Computed values

1. Mg2In9Bi (P4/mmm): r²SCAN 6p-projected electron count per Bi site in the occupied bands 3.0, E_F-referenced center of mass of the occupied Bi 6p partial DOS -2.96 eV
2. V6O5F19 (P1): r2SCAN+U+rVV10 3d-projected electron count per V site in the occupied bands 2.7, centroid of the occupied V 3d PDOS (E_VBM = 0) -4.66 eV, 2p-projected electron count per O site in the occupied bands 4.5, centroid of the occupied O 2p PDOS (E_VBM = 0) -3.38 eV, 2p-projected electron count per F site in the occupied bands 5.4, centroid of the occupied F 2p PDOS (E_VBM = 0) -3.72 eV
3. intermetallic Ti3Ni4Bi4 (I-42m): r²SCAN 3d-projected electron count per Ti site in the occupied bands 2.9, centroid of the occupied Ti 3d PDOS (E_VBM = 0) -1.73 eV, 3d-projected electron count per Ni site in the occupied bands 8.9, centroid of the occupied Ni 3d PDOS (E_VBM = 0) -2.08 eV, 6s-projected electron count per Bi site in the occupied bands 1.7, centroid of the occupied Bi 6s PDOS (E_VBM = 0) -11.34 eV
4. Ba8P5I (I-4): r2SCAN+rVV10 5p-projected electron count per Ba site in the occupied bands 6.0, centroid of the occupied Ba 5p PDOS (E_VBM = 0) -13.06 eV, 3p-projected electron count per P site in the occupied bands 5.0, centroid of the occupied P 3p PDOS (E_VBM = 0) -0.76 eV, 5p-projected electron count per I site in the occupied bands 5.7, centroid of the occupied I 5p PDOS (E_VBM = 0) -4.33 eV